Computed values

## tetragonal Ga6 Mo1 Ti1 (P4/mmm, no. 123)
r²SCAN results
450 nm reflectance: 53 %
550 nm reflectance: 54 %
633 nm reflectance: 52 %
650 nm reflectance: 52 %

## tetragonal P1 Pd8 Zn2 (P4/mmm, no. 123)
r²SCAN results
density of states at the Fermi energy: 0.57 per eV per atom

## zinc-blende ZnS (F-43m), interstitial H
HSE results
metastable (1+/0) level relative to the valence band maximum: 2.72 eV
metastable (1+/0) level's depth below the conduction band minimum: 0.65 eV
metastable (0/1-) level relative to the valence band maximum: 1.68 eV
metastable (0/1-) level's depth below the conduction band minimum: 1.69 eV

## monoclinic Cu2 In2 S3 Se1 (C2, no. 5), negative charge carriers (e⁻)
r2SCAN+SOC results
remark: The undoped crystal's own electrons and holes change the coefficient by 10 μV/K or more up to 10¹⁸ per cm³ at 600 K and up to 10¹⁹ at 900 K, and the second set's often at heavier doping and lower temperature too. Those values hang on the gap, and on giving electrons and holes the same relaxation time. r2SCAN usually makes a gap too narrow. HSE06 gives these bands a gap of 1.09 eV
900 K Seebeck coefficient when doped to 1e+18 carriers per cubic centimeter: -126 μV/K
900 K Seebeck coefficient when doped to 1e+19 carriers per cubic centimeter: -142 μV/K
900 K Seebeck coefficient when doped to 1e+20 carriers per cubic centimeter: -71 μV/K